Compound  Space group  Case  Theory  Computed energy separation between the highest filled and lowest empty states [eV]  Total magnetic moment per cell [μ_B]  Maximum spin magnetic moment on a single atom [μ_B]
KSrBrI2  Cmcm  S substituting for Br, 16.7% S  HISS  2.473  1  0.811